Simulation summary

crystal	case	method	remark	result
amorphous AlN	Mo on Al's site	DFT-HSE06	this method failed its lab check in oxides; a learned potential made the glass	standard deviation over sites of the +3/+2 transition level above the valence band edge 0.19 eV; standard deviation over sites of the +2/+1 transition level above the valence band edge 0.21 eV; standard deviation over sites of the +1/0 transition level above the valence band edge 0.42 eV; standard deviation over sites of the 0/-1 transition level above the valence band edge 0.39 eV
amorphous Si2N2O	Al on Si's site	DFT-HSE06	this method failed its lab check in oxides; a learned potential made the glass; the carrier often lies away from the defect	standard deviation over sites of the 0/-1 transition level above the valence band edge 0.25 eV